With a learned potential, we obtain for amorphous As39Si14S28.7Se18.3 a mass density (ρ) of 3.166 g/cm3, an atomic density of 33.557 atoms/nm³ and an average coordination number Z of 2.677.
Calculations on LaInGa2 in P4/mmm, #123 with r2SCAN meta-GGA yield an intensity reflection coefficient at 450 nm of 73 %, an intensity reflection coefficient at 550 nm of 74 %, an intensity reflection coefficient at 633 nm of 74 % and an intensity reflection coefficient at 650 nm of 74 %.
With r2SCAN meta-GGA, we obtain for SrRhIr in Imma a small-sphere absorption in water over the 400–700 nm range of 17 μm²/μm³ and a small-sphere absorption in water over the 700–1350 nm range of 2.9 μm²/μm³.
Calculations on CaCoSi2 in P21/m, #11 with r2SCAN meta-GGA yield a K_0 of 111 GPa.
Calculations on Pr2O2Se (praseodymium oxyselenide) in P-3m1, #164 (at 300 K) with r2SCAN meta-GGA yield an ω at 50% κ_ph accumulation (100 nm grains) of 89 1/cm and an ω at 90% κ_ph accumulation (100 nm grains) of 138 1/cm.
Calculations on Xe in Fm-3m with rVV10 yield an atomic volume of 54 Å3/atom.
With DFT (PBEsol), we obtain for LaMnSi2 in Cmcm, #63 a lowest ω_opt(Γ) (< 0 if imaginary) of 106.3 1/cm.
Calculations on YPtAsO in P4/nmm, #129 with r2SCAN meta-GGA yield a Fermi-level DOS projected onto Y 4d orbitals (per eV per Y atom) of 0.17, a Fermi-level DOS projected onto Pt 5d orbitals (per eV per Pt atom) of 0.51, a Fermi-level DOS projected onto As 4s orbitals (per eV per As atom) of 0.014, a Fermi-level DOS projected onto As 4p orbitals (per eV per As atom) of 0.59 and a Fermi-level DOS projected onto O 2p orbitals (per eV per O atom) of 0.054.